Computed values

MACE-MPA-0 (machine-learned potential) predicts that Mn5Ga [Cmmm] (-0.5% biaxial strain in the (001) plane) (remark: doubtful: it relaxed to a cell whose proportions differ from the given one's by over 8%) has an elastic strain energy of 0.502 meV atom⁻¹ and a mean in-plane normal stress in the tension-positive convention of -1.365 GPa. PET-MAD-S 1.6 (machine-learned potential) gives cubic Ba4AsS3 [Pm-3m] ((111) biaxial strain, ε∥ = +3.6%, ε⊥ = 0) an elastic strain energy of 24.35 meV atom⁻¹ and a mean in-plane normal stress in the tension-positive convention of 2.991 GPa.